DFT results

tetragonal AuY4Zn3 [P4/mmm] was studied in r²SCAN, where its convex hull distance ΔE_hull equals 8 meV atom⁻¹, its E_coh equals 3.56 eV atom⁻¹, its density of states at the Fermi energy equals 0.78 per eV per atom, its unrenormalised electronic heat capacity coefficient equals 14.72 mJ/(mol K²), its theoretical density equals 6.84 g/cm³ and its formation energy per atom including spin-orbit coupling equals -0.532 eV atom⁻¹.
Fe2Co5Ge [Pbam] was studied in r²SCAN, where its convex hull distance ΔE_hull equals 97 meV atom⁻¹, its E_coh equals 4.67 eV atom⁻¹, its density of states at the Fermi energy equals 0.57 per eV per atom, its unrenormalised electronic heat capacity coefficient equals 10.72 mJ/(mol K²) and its theoretical density equals 8.74 g/cm³.
monoclinic KNiO8Os2 [C2/m] was studied in r²SCAN+U, where its convex hull distance ΔE_hull equals 97 meV atom⁻¹, its density of states at the Fermi energy equals 0.15 per eV per atom, its unrenormalised electronic heat capacity coefficient equals 4.1 mJ/(mol K²), its theoretical density equals 6.12 g/cm³ and its formation energy per atom including spin-orbit coupling equals -1.267 eV atom⁻¹.
monoclinic AgCl6Tc [C2/m] was studied in r²SCAN+rVV10, where its convex hull distance ΔE_hull equals 26 meV atom⁻¹, its E_coh equals 3.06 eV atom⁻¹, its density of states at the Fermi energy equals 0.30 per eV per atom, its unrenormalised electronic heat capacity coefficient equals 5.68 mJ/(mol K²) and its theoretical density equals 3.64 g/cm³.